Calculated properties

Q: What does r²SCAN give for CaY2ScS4 (P2/m)?
A: The wavelength (dip in reflectance) is 440 nm and the reflectance (dip in reflectance) is 3 %.

Task: estimate the r²SCAN result for RhAgIn2 (P4/mmm).
Answer: wavelength (dip in reflectance) 410 nm and reflectance (dip in reflectance) 42 %

Task: estimate the r²SCAN result for SrCa3Au (Pm-3m).
Answer: wavelength (dip in reflectance) 440 nm and reflectance (dip in reflectance) 47 %

Task: estimate the r²SCAN result for MgNi2Sn (P63/mmc).
Answer: wavelength (dip in reflectance) 650 nm and reflectance (dip in reflectance) 35 %